We ran LDA on orthorhombic LaNi (Cmcm) and found that its unit cell volume is 167.0 Å³, its number of atoms in the cell is 8 and its volume per atom is 20.87 Å³. When Ru (Fm-3m) is calculated with r²SCAN, the unit cell volume is 54.42 Å³ and the number of atoms in the cell is 4. When trigonal La$_4$Y$_2$O$_9$ (P-3m1) is calculated with GGA-PBEsol, the unit cell volume is 226.1 Å³ and the number of atoms in the cell is 15. When orthorhombic hexacarbonylchromium(0) (Pnma) is calculated with HSEsol, the unit cell volume (Z = 4) is 922.0 Å³. We ran r²SCAN on orthorhombic Hf$_2$Ta$_2$O$_9$ (Ima2) and found that its unit cell volume (Z = 4) is 539.8 Å³ and its volume per atom is 10.38 Å³. When ThB12 (Fm-3m) is calculated with r²SCAN, the unit cell volume (52 atoms) is 438.9 Å³. When monoclinic ordered Hf$_{0.5}$Zr$_{0.5}$SnS$_4$ (C2/m) is calculated with GGA-PBEsol, the unit cell volume is 551.0 Å³ and the number of atoms in the cell is 24. We ran r²SCAN on cubic Pb$_2$FeBiO$_6$ (Fm-3m) and found that its unit cell volume (Z = 4) is 541.3 Å³.